First-principles data

crystal & symmetry & functional & result \\
\hline
monoclinic IrNi3Ge4 & Pm, No. 6 & r2SCAN & unscreened intraband plasma energy 3.67 eV; minimum unscreened plasma energy over polarizations 2.77 eV; lowest plasmon energy 19.40 eV; absorptance averaged over the solar spectrum in the opaque limit 46 %; luminous transmittance T_lum for a 10 nm thin film 23 %; hyperbolic bandwidth 0.00 eV \\
orthorhombic PdYbGe2 & Immm, No. 71 & r2SCAN & unscreened intraband plasma energy 2.82 eV; minimum unscreened plasma energy over polarizations 1.91 eV; lowest plasmon energy 15.37 eV; LSPR quality factor −ε′/ε″ (λ = 633 nm) 0.14; absorptance averaged over the solar spectrum in the opaque limit 43 %; luminous transmittance T_lum for a 10 nm thin film 28 % \\
tetragonal Ga3ZnAu4Ba2 & P-4m2, No. 115 & r2SCAN & unscreened intraband plasma energy 4.28 eV; minimum unscreened plasma energy over polarizations 4.07 eV; lowest plasmon energy 10.54 eV; LSPR quality factor −ε′/ε″ (λ = 633 nm) 0.47; absorptance averaged over the solar spectrum in the opaque limit 35 %; luminous transmittance T_lum for a 10 nm thin film 24 % \\
triclinic SnGaIn6 & P-1, No. 2 & r2SCAN & unscreened intraband plasma energy 8.87 eV; minimum unscreened plasma energy over polarizations 8.35 eV; lowest plasmon energy 11.66 eV; LSPR quality factor −ε′/ε″ (λ = 633 nm) 1.3; absorptance averaged over the solar spectrum in the opaque limit 14 %; luminous transmittance T_lum for a 10 nm thin film 12 % \\
tetragonal IrZr4Si & P4/mcc, No. 124 & r2SCAN & unscreened intraband plasma energy 2.54 eV; minimum unscreened plasma energy over polarizations 2.35 eV; lowest plasmon energy 15.77 eV; LSPR quality factor −ε′/ε″ (λ = 633 nm) 0.09; absorptance averaged over the solar spectrum in the opaque limit 41 %; luminous transmittance T_lum for a 10 nm thin film 25 % \\
tetragonal ZnCoMgLa2 & P4/mmm, No. 123 & r2SCAN & unscreened intraband plasma energy 3.51 eV; minimum unscreened plasma energy over polarizations 3.28 eV; lowest plasmon energy 11.35 eV; LSPR quality factor −ε′/ε″ (λ = 633 nm) 0.46; absorptance averaged over the solar spectrum in the opaque limit 38 %; luminous transmittance T_lum for a 10 nm thin film 32 % \\
tetragonal NbTa8 & I4/mmm, No. 139 & r2SCAN & unscreened intraband plasma energy 8.09 eV; minimum unscreened plasma energy over polarizations 7.82 eV; LSPR quality factor −ε′/ε″ (λ = 633 nm) 0.64; absorptance averaged over the solar spectrum in the opaque limit 32 %; luminous transmittance T_lum for a 10 nm thin film 45 %; average imaginary part of the interband relative permittivity (800–2500 nm) 7.0 \\
tetragonal NiBaN & P4/mmm, No. 123 & r2SCAN & unscreened intraband plasma energy 4.24 eV; minimum unscreened plasma energy over polarizations 2.27 eV; lowest plasmon energy 9.04 eV; LSPR quality factor −ε′/ε″ (λ = 633 nm) 0.15; absorptance averaged over the solar spectrum in the opaque limit 58 % \\
La2Ag3AuZn4 & P-4m2 & r2SCAN & unscreened intraband plasma energy 4.13 eV; minimum unscreened plasma energy over polarizations 3.31 eV; lowest plasmon energy 11.03 eV; LSPR quality factor −ε′/ε″ (λ = 633 nm) 0.71; absorptance averaged over the solar spectrum in the opaque limit 29 %; luminous transmittance T_lum for a 10 nm thin film 32 % \\
orthorhombic Al4PtLa & Cmcm, No. 63 & r2SCAN & unscreened intraband plasma energy 4.19 eV; minimum unscreened plasma energy over polarizations 2.96 eV; lowest plasmon energy 14.69 eV; LSPR quality factor −ε′/ε″ (λ = 633 nm) 0.22; absorptance averaged over the solar spectrum in the opaque limit 39 %; luminous transmittance T_lum for a 10 nm thin film 22 % \\
cubic RuNiMgGe & F-43m, No. 216 & r2SCAN & unscreened intraband plasma energy 4.52 eV; lowest plasmon energy 19.35 eV; absorptance averaged over the solar spectrum in the opaque limit 45 %; luminous transmittance T_lum for a 10 nm thin film 30 %; average imaginary part of the interband relative permittivity (800–2500 nm) 29 \\
orthorhombic Rh3NiNb2 & Cmmm, No. 65 & r2SCAN & unscreened intraband plasma energy 3.63 eV; minimum unscreened plasma energy over polarizations 3.42 eV; lowest plasmon energy 9.82 eV; absorptance averaged over the solar spectrum in the opaque limit 37 %; luminous transmittance T_lum for a 10 nm thin film 10 %; hyperbolic bandwidth 0.00 eV \\